| formula | space group | theory | remark | result | experimental value |
|---|---|---|---|---|---|
| C2H8Fe2N8O7S4 | P-1 | r²SCAN+rVV10 | - | E above hull 337 meV atom⁻¹; cohesive energy of the solid 4.12 eV/atom; density 2.15 g/cm^3 | - |
| Bi4Ag3Y3 | I-43d | r²SCAN+rVV10 | - | E above hull 123 meV atom⁻¹; cohesive energy of the solid 3.83 eV/atom; density 9.24 g/cm^3; ΔHf (incl. SOC) -0.528 eV/atom | - |
| CsPaO3 | Pm-3m | DFT-r2SCAN | - | E above hull 5 meV atom⁻¹; cohesive energy of the solid 6.41 eV/atom; density 7.87 g/cm^3; ΔHf (incl. SOC) -3.317 eV/atom | - |
| C5H9N3 | P212121 | r²SCAN+rVV10 | - | E above hull 137 meV atom⁻¹; cohesive energy of the solid 4.47 eV/atom; density 1.37 g/cm^3 | - |
| NbLi3O4 | Pmn21 | DFT-r2SCAN | - | E above hull 21 meV atom⁻¹; cohesive energy of the solid 5.42 eV/atom; density 3.31 g/cm^3 | - |
| Sn2PbRb3Cl9 | P-3m1 | r²SCAN+rVV10 | - | E above hull 80 meV atom⁻¹; cohesive energy of the solid 3.28 eV/atom; density 3.31 g/cm^3; ΔHf (incl. SOC) -1.632 eV/atom | - |
| KRb3Cs2F6 | C2/m | DFT-r2SCAN | - | E above hull 16 meV atom⁻¹; cohesive energy of the solid 3.67 eV/atom; density 3.98 g/cm^3 | - |
| BiLaCaSrO6 | P-4n2 | DFT-r2SCAN | - | E above hull 88 meV atom⁻¹; cohesive energy of the solid 5.27 eV/atom; density 6.39 g/cm^3; ΔHf (incl. SOC) -2.512 eV/atom | - |
| HfInAgTe3 | P21/m | r²SCAN+rVV10 | - | E above hull 79 meV atom⁻¹; cohesive energy of the solid 3.89 eV/atom; density 7.48 g/cm^3; ΔHf (incl. SOC) -0.550 eV/atom | - |
| V3IrO9 | C2/c | DFT-r2SCAN | - | E above hull 4 meV atom⁻¹; cohesive energy of the solid 5.76 eV/atom; density 4.07 g/cm^3; ΔHf (incl. SOC) -2.169 eV/atom | - |
| CuScS2 | C2/m | DFT-r2SCAN | - | E above hull 28 meV atom⁻¹; cohesive energy of the solid 4.92 eV/atom; density 3.80 g/cm^3 | - |
| DyTlLiCl5 | C2/c | r²SCAN+rVV10 | 4f levels left out | E above hull 47 meV atom⁻¹; density 4.06 g/cm^3; ΔHf (incl. SOC) -2.151 eV/atom | - |
| CsB3O5F2H2 | P21/c | DFT-r2SCAN | - | E above hull 0.0 meV atom⁻¹; cohesive energy of the solid 5.47 eV/atom; density 2.80 g/cm^3 | - |
| USrNa2S4 | I-4m2 | DFT-r2SCAN | - | E above hull 48 meV atom⁻¹; cohesive energy of the solid 4.51 eV/atom; density 4.23 g/cm^3; ΔHf (incl. SOC) -1.855 eV/atom | - |
| UH2P2O6 | P-3m1 | r²SCAN+rVV10 | - | E above hull 6 meV atom⁻¹; cohesive energy of the solid 5.44 eV/atom; density 4.44 g/cm^3; ΔHf (incl. SOC) -2.269 eV/atom | - |
| H2Se | Pbcm | r²SCAN+rVV10 | - | E above hull 0.0 meV atom⁻¹; cohesive energy of the solid 2.47 eV/atom; density 2.77 g/cm^3 | H2Se (phase not stated): density 2.456 g/cm³ (103 K) |
| GaBaF5 | P212121 | DFT-r2SCAN | - | E above hull 0.0 meV atom⁻¹; cohesive energy of the solid 4.85 eV/atom; density 5.14 g/cm^3 | - |
| Cu2ZnGeSe2S2 | Fmm2 | DFT-r2SCAN | - | E above hull 16 meV atom⁻¹; cohesive energy of the solid 3.50 eV/atom; density 5.04 g/cm^3 | - |
| HfK2TeSe2 | Cmcm | r²SCAN+rVV10 | - | E above hull 0.0 meV atom⁻¹; cohesive energy of the solid 4.18 eV/atom; density 4.57 g/cm^3; ΔHf (incl. SOC) -1.436 eV/atom | - |
| C16H14N4O2S | P-1 | r²SCAN+rVV10 | - | E above hull 274 meV atom⁻¹; cohesive energy of the solid 5.03 eV/atom; density 1.57 g/cm^3 | - |
| Rb3K2AgBr6 | C2/m | r²SCAN+rVV10 | - | E above hull 42 meV atom⁻¹; cohesive energy of the solid 3.06 eV/atom; density 3.66 g/cm^3 | - |
| C38H30N2O2 | P-1 | r²SCAN+rVV10 | - | E above hull 205 meV atom⁻¹; cohesive energy of the solid 5.27 eV/atom; density 1.34 g/cm^3 | - |
| InRbPo2 | I4/mcm | r²SCAN+rVV10 | - | E above hull 0.0 meV atom⁻¹; cohesive energy of the solid 2.81 eV/atom; density 6.73 g/cm^3; ΔHf (incl. SOC) -0.654 eV/atom | - |
| C18H10Br2N2O4 | P21/c | r²SCAN+rVV10 | - | E above hull 322 meV atom⁻¹; cohesive energy of the solid 5.31 eV/atom; density 1.97 g/cm^3 | - |